At the GFN1-xTB (tight binding) level, Ag₃Br₅ [C2/m] shows a volume of the unit cell (Z = 2) of 451.8 Å³ and a volume per atom of 28.24 Å³.
At the BEEF-vdW level, B₂Co₂Hf [I4/mmm] shows a conventional cell volume (Z = 2) of 101.7 Å³ and a volume per atom of 10.17 Å³.
According to DFT (LDA), Al₃As₄Cd₄GaO₄ [P1] has a unit-cell volume (16 atoms) of 293.5 Å³.
According to r²SCAN+U, GdV2O4 [Fddd] has a volume of the conventional unit cell (56 atoms) of 644.6 Å³ and a volume per atom of 11.51 Å³.
At the GFN1-xTB (tight binding) level, S₃Se₅TiW₃ [P3m1] shows a volume of the conventional unit cell (Z = 1) of 216.2 Å³.
According to MACE-MPA-0+D3(BJ) (machine-learned potential), CdCsO₄RbZn₂ [Cm] has a unit cell volume of 305.2 Å³ and a number of formula units Z of 2.
At the SevenNet-0 (machine-learned potential) level, Al₃InN₁₀Sc₄Y₂ [C2/m] shows a cell volume of 458.9 Å³, a number of atoms in the cell of 40 and a volume per atom of 11.47 Å³.
At the DFT-PBEsol level, rock-salt LaSe [Fm-3m] shows a volume of the conventional unit cell (8 atoms) of 218.2 Å³.
According to DFT-r2SCAN, Pd₁₃Sb₂ [P-1] has a cell volume of 232.8 Å³ and a number of atoms in the cell of 15.
At the GFN1-xTB (tight binding) level, MoSe₄Ti [P-6m2] (remark: doubtful: it relaxed to a cell whose proportions differ from the given one's by over 8%) shows a unit-cell volume of 119.0 Å³ and a number of formula units Z of 1.
According to DFT-r2SCAN, BaNb2Si3O12 [P213] has a unit cell volume (Z = 4) of 1053 Å³.
According to DFT-r2SCAN, Cu₃Ge [I4/mmm] has a unit cell volume of 98.72 Å³ and a number of formula units Z of 2.
At the DFT-PBE level, Fe₉GdY₂ [R3m] shows a volume of the unit cell (hexagonal axes) of 547.6 Å³ and a number of atoms in the cell of 36.
According to PET-MAD-S 1.6 (machine-learned potential), La₂Sn [P6₃/mmc] has a cell volume V (Z = 2) of 189.2 Å³.
At the PET-MAD-S 1.6 (machine-learned potential) level, AuCuIn₄ [I422] shows a cell volume V (Z = 2) of 251.1 Å³.
According to DFT-r2SCAN, HgMg₂S₂Te [P3m1] has a cell volume of 322.5 Å³, a number of formula units Z of 2 and a volume per atom of 26.87 Å³.